* trigonal K2ZrAs2O8 (P-3, trigonal): r2SCAN formation energy -2.18 eV atom⁻¹
* B2S2O9 (C2): r2SCAN+rVV10 formation energy -1.78 eV atom⁻¹
* orthorhombic IrYSi (Pnma, orthorhombic): r2SCAN formation energy -1.14 eV atom⁻¹
* cubic Hg3Mg (Pm-3m, cubic): r2SCAN formation energy -0.07 eV atom⁻¹
* tetragonal ZnPt2Mo (P4/mmm, tetragonal): r2SCAN formation energy -0.47 eV atom⁻¹
* ZnAl2S4 (P21): r2SCAN formation energy -1.08 eV atom⁻¹
* orthorhombic CdHgS2 (Pnma, orthorhombic): r2SCAN+rVV10 formation energy -0.42 eV atom⁻¹
* cubic Fe4NbMg (F-43m, cubic): r2SCAN formation energy 0.02 eV atom⁻¹
* zinc-blende BSb: r2SCAN+D4 formation energy 0.30 eV atom⁻¹
* tetragonal CrBaS2 (P4/nmm, tetragonal): r2SCAN formation energy -1.66 eV atom⁻¹
* orthorhombic ZrK2Cs2Se4 (C222, orthorhombic): SevenNet-0+D3(BJ) (machine-learned potential) formation energy -1.18 eV atom⁻¹
* tetragonal IrRh (P4/mmm, tetragonal): r2SCAN formation energy -0.01 eV atom⁻¹
* tetragonal Ni5Mg2GeB2 (P4/mbm, tetragonal): r2SCAN formation energy -0.33 eV atom⁻¹
* rhombohedral Fe3CrW2 (R-3m, rhombohedral): r2SCAN formation energy 0.20 eV atom⁻¹
* tetragonal ZnCdO2 (I-42d, tetragonal): HSE06 formation energy -1.26 eV atom⁻¹
* trigonal MnO2 (P-31m, trigonal): r2SCAN+U formation energy -1.76 eV atom⁻¹ [expt.: MnO2 (pyrolusite, β, P42/mnm): formation enthalpy = -520.03 kJ/mol]
* trigonal Be2HgCdTe4 (P3m1, trigonal): rSCAN (remark: doubtful: it includes the strain energy of another functional's geometry) formation energy -0.32 eV atom⁻¹
* monoclinic PuPtMnO6 (C2/c, monoclinic): r2SCAN+U formation energy -1.86 eV atom⁻¹
* monoclinic GaMoOBr4 (C2, monoclinic): LDA (remark: doubtful: it includes the strain energy of another functional's geometry) formation energy -1.08 eV atom⁻¹
* La5Si3 (I4/mcm): r2SCAN formation energy -0.64 eV atom⁻¹
* monoclinic SiO2 (C2/c, monoclinic): PBEsol formation energy -2.82 eV atom⁻¹ [expt.: SiO2 (α-quartz, P3221): formation enthalpy = -910.7 kJ/mol (298 K)]
* tetragonal PtPd2CaB (P4/mmm, tetragonal): r2SCAN formation energy -0.64 eV atom⁻¹
* orthorhombic ZnPd2CaSr (Imm2, orthorhombic): r2SCAN formation energy -0.65 eV atom⁻¹
* orthorhombic Zn2Cd2S3Se (Amm2, orthorhombic): HSE06 (remark: doubtful: it includes the strain energy of another functional's geometry) formation energy -0.81 eV atom⁻¹
* B1 CeN: r2SCAN formation energy -1.70 eV atom⁻¹ [expt.: formation enthalpy = -78 kcal/mol (298 K)]
* orthorhombic Ni5LaAs2 (Immm, orthorhombic): r2SCAN formation energy -0.49 eV atom⁻¹
* tetragonal W4SiB (P4/mcc, tetragonal): r2SCAN formation energy -0.18 eV atom⁻¹
* monoclinic IrRb2O2F4 (C2/m, monoclinic): r2SCAN formation energy -1.99 eV atom⁻¹
* orthorhombic Zn2PbO3 (Immm, orthorhombic): HSE06 formation energy -1.19 eV atom⁻¹
* Fe2Ni3 (I4/mmm): r2SCAN formation energy -0.08 eV atom⁻¹
* Be2Zn5S5Se2 (R3m): PBEsol formation energy -0.78 eV atom⁻¹
* monoclinic SnHfS3Se (Pm, monoclinic): r2SCAN+rVV10 (remark: doubtful: it includes the strain energy of another functional's geometry) formation energy -1.11 eV atom⁻¹